{"formula": "TiNb3C2P2", "sg": "P3m1", "xc": "PBEsol", "conventional cell volume (Z = 1) [Å³]": 104.3}
{"formula": "BiB3O6", "sg": "C2", "xc": "r2SCAN+rVV10", "unit cell volume [Å³]": 208.4, "number of formula units Z": 2, "volume per atom [Å³]": 10.42}
{"formula": "Al1 In1 O5 Zn2", "sg": "P6₃mc", "xc": "r²SCAN", "cell volume V (Z = 2) [Å³]": 203.8}
{"formula": "Ca2 Ga1 Ir2", "sg": "Immm", "xc": "PET-OMat-S (machine-learned potential)", "volume of the unit cell (Z = 2) [Å³]": 208.4}
{"formula": "Na2TiO3", "sg": "C2/c", "xc": "HSE06", "unit cell volume (Z = 8) [Å³]": 524.2}
{"formula": "Ba3 In2 Sb4", "sg": "C2/m", "xc": "PBEsol", "unit cell volume [Å³]": 635.4, "number of atoms in the cell": 18}
{"formula": "As2 Cd2 K1 P1 Zn2", "sg": "R3̄m", "xc": "r²SCAN", "unit cell volume (hexagonal axes, Z = 3) [Å³]": 570.2}
{"formula": "Ag1 Br1 Cl4", "sg": "I4/mcm", "xc": "r2SCAN+rVV10", "volume of the unit cell [Å³]": 575.3, "number of formula units Z": 4}